Simulation summary

* TaVGe2 (Immm): r²SCAN cell volume 734.9 Å³, number of formula units Z 12
* Ir2Rh4Al3Sn3 (Pmmm): HSE cell volume (12 atoms) 180.0 Å³
* IrCuAl2 (P6_3mc): r²SCAN cell volume 116.2 Å³, number of atoms in the cell 8
* Sc4Ti4Si3Ge (I4mm): PET-OMat-S (machine-learned potential) cell volume 438.9 Å³, number of formula units Z 2, volume per atom 18.29 Å³
* K4AuCuAs2 (C2/m): vdW-DF-C09 cell volume 434.7 Å³, number of atoms in the cell 16
* VZrN2Cl (F222): r²SCAN cell volume (20 atoms) 309.7 Å³
* Zr4RhN2 (I4/mmm): GGA-PBEsol cell volume 209.2 Å³, number of formula units Z 2
* Nb3Al3Si2C4 (P-3m1): r²SCAN cell volume (Z = 1) 148.7 Å³, volume per atom 12.39 Å³
* BaCuZnAl (R3m): GGA-PBEsol cell volume (hexagonal axes, 12 atoms) 278.6 Å³
* HgS2 (Pbca): HSE cell volume 309.5 Å³, number of formula units Z 4, volume per atom 25.79 Å³
* CdPb3Se4 (I-42m): HSE cell volume 595.2 Å³, number of formula units Z 2
* HfMoTi2O8 (Pmmm): r²SCAN cell volume (12 atoms) 134.9 Å³
* MgTiS3 (C2/c): GGA-PBEsol cell volume (Z = 8) 848.2 Å³
* TiW3P4 (Pm): r²SCAN cell volume (Z = 1) 118.2 Å³
* LiNbRhIn (F-43m): r²SCAN cell volume (16 atoms) 251.4 Å³
* NpPd2Sb (Pnma): r2SCAN+rVV10 cell volume (Z = 4) 325.4 Å³, volume per atom 20.34 Å³
* TiCl4 (P21/c): B3LYP (remark: it relaxed far from the starting structure) cell volume 2764 Å³, number of atoms in the cell 20, volume per atom 138.2 Å³
* Cr3Ru5B2 (P4/mbm): GGA-PBE cell volume (20 atoms) 242.8 Å³
* AgGeAsO6 (P312): r²SCAN cell volume (Z = 1) 94.32 Å³, volume per atom 10.48 Å³
* BaHfIr5B2 (P4/mmm): GGA-PBE cell volume 153.9 Å³, number of formula units Z 1
* TaAu2 (Cmcm): r²SCAN cell volume 206.8 Å³, number of atoms in the cell 12
* Sr4PbO5 (I4): r²SCAN cell volume (20 atoms) 348.2 Å³
* NaSrSb (F-43m): PET-OMAD-S (machine-learned potential) cell volume (12 atoms) 432.0 Å³
* Mg3BN3 (P6_3/mmc): r2SCAN+rVV10 cell volume 171.6 Å³, number of atoms in the cell 14
* Al2SiO5 (C2/c): GGA-PBE cell volume 279.2 Å³, number of atoms in the cell 32
* Rb4KH5 (R-3m): r2SCAN+D4 cell volume (hexagonal axes) 767.1 Å³, number of atoms in the cell 30
* Mg4NbRh4Al (Cmmm): r²SCAN cell volume (Z = 2) 320.4 Å³
* FeAmO3 (Pnma): r2SCAN+U cell volume 236.4 Å³, number of formula units Z 4
* wurtzite GaN (P6_3mc): PET-OMat-S (machine-learned potential) cell volume (Z = 2) 47.02 Å³
* V4AuZnC2 (P-6m2): r²SCAN cell volume 96.72 Å³, number of formula units Z 1
* LiScNiSn (F-43m): WC cell volume 246.3 Å³, number of atoms in the cell 16
* Sn3TiS4Se4 (P3m1): PBE+D3(BJ) cell volume 276.4 Å³, number of formula units Z 1